Calculated properties

a dielectric-dependent hybrid with spin–orbit coupling predicts that LaAl0.25Sc0.75O3/PbSnO3 on PbSnO3(001) has a hole barrier from the first layer into the second of -0.615 eV, a calculated first layer's gap of 6.208 eV and a calculated second layer's gap of 3.003 eV.

a dielectric-dependent hybrid with spin–orbit coupling gives Ba0.5Sr0.5Zr0.75Ti0.25O3/PbZrO3 on Ba0.5Sr0.5Zr0.75Ti0.25O3(001) a hole barrier from the first layer into the second of -1.103 eV, a calculated first layer's gap of 4.444 eV and a calculated second layer's gap of 3.581 eV.

HSE06 with spin–orbit coupling gives Mg0.3125Zn0.6875O/ZnO on Mg0.3125Zn0.6875O(10−10) (remark: this method failed a lab check: barrier for holes) a hole barrier from the first layer into the second of -0.262 eV.

HSE06 with spin–orbit coupling predicts that the InAs/AlSb₀.₆₂₅As₀.₃₇₅ heterojunction grown on In₀.₇₅Al₀.₂₅As(001) has a hole barrier from the first layer into the second of 0.0273 eV and a calculated first layer's gap of 0.316 eV.

a dielectric-dependent hybrid with spin–orbit coupling predicts that the β-Al₀.₇₅In₀.₅Ga₀.₇₅O₃/β-Ga₁.₅In₀.₅O₃ heterojunction grown on β-Al₀.₇₅In₀.₅Ga₀.₇₅O₃(010) (remark: this method failed a lab check: barrier for holes) has a hole barrier from the first layer into the second of -0.029 eV.

a dielectric-dependent hybrid with spin–orbit coupling gives the AgNbO₃/NaSbO₃ heterojunction grown on NaSbO₃(001) a hole barrier from the first layer into the second of 1.98 eV, a calculated first layer's gap of 1.98 eV and a calculated second layer's gap of 3.82 eV.

a dielectric-dependent hybrid with spin–orbit coupling gives the LaScO3/BaSn0.5Zr0.5O3 heterojunction grown on BaSn0.5Zr0.5O3(001) a hole barrier from the first layer into the second of 0.459 eV, a calculated first layer's gap of 5.96 eV and a calculated second layer's gap of 6.44 eV.

a dielectric-dependent hybrid with spin–orbit coupling gives the LaGaO₃/CaSn₀.₇₅Hf₀.₂₅O₃ heterojunction grown on LaAl₀.₇₅Y₀.₂₅O₃(001) a hole barrier from the first layer into the second of 0.651 eV, a calculated first layer's gap of 5.78 eV and a calculated second layer's gap of 5.88 eV.

HSE06 with spin–orbit coupling predicts that the Ga₀.₈₇₅Al₀.₁₂₅As/Al₀.₅In₀.₅P heterojunction grown on GaAs(110) has a hole barrier from the first layer into the second of 0.682 eV, a calculated first layer's gap of 1.441 eV and a calculated second layer's gap of 2.168 eV.

a dielectric-dependent hybrid with spin–orbit coupling predicts that the BiLuO₃/Pb₀.₅Ba₀.₅HfO₃ heterojunction grown on BiLuO₃(001) has a hole barrier from the first layer into the second of 0.487 eV, a calculated first layer's gap of 3.557 eV and a calculated second layer's gap of 4.529 eV.

a dielectric-dependent hybrid with spin–orbit coupling gives the β-AlGa₀.₅In₀.₅O₃/β-Ga₀.₇₅Al₁.₂₅O₃ heterojunction grown on β-Al₀.₅Ga₁.₅O₃(001) (remark: this method failed a lab check: barrier for holes) a hole barrier from the first layer into the second of 0.346 eV.

HSE06 with spin–orbit coupling gives In0.6875Al0.3125As0.6875Sb0.3125/In0.3125Ga0.6875As0.3125Sb0.6875 on InAs(001) a hole barrier from the first layer into the second of -0.340 eV and a calculated first layer's gap of 0.635 eV.

HSE06 with spin–orbit coupling predicts that the Ga0.8125In0.1875N/GaN heterojunction grown on Ga0.8125In0.1875N(101̄0) (remark: this method failed a lab check: barrier for holes) has a hole barrier from the first layer into the second of 0.0719 eV.

a dielectric-dependent hybrid with spin–orbit coupling gives K0.5Na0.5Ta0.5Nb0.5O3/KTa0.5Sb0.5O3 on KTa0.5Sb0.5O3(001) a hole barrier from the first layer into the second of 0.476 eV, a calculated first layer's gap of 3.393 eV and a calculated second layer's gap of 5.050 eV.

a dielectric-dependent hybrid with spin–orbit coupling predicts that the β-Ga₂O₃/β-Al₀.₂₅In₀.₂₅Ga₁.₅O₃ heterojunction grown on β-Al₀.₅Ga₁.₅O₃(2̄01) (remark: this method failed a lab check: barrier for holes) has a hole barrier from the first layer into the second of -0.118 eV.

a dielectric-dependent hybrid with spin–orbit coupling predicts that the BaGe0.5Sn0.5O3/SrHf0.25Zr0.75O3 heterojunction grown on BaGe0.5Sn0.5O3(001) has a hole barrier from the first layer into the second of 0.313 eV, a calculated first layer's gap of 2.042 eV and a calculated second layer's gap of 5.986 eV.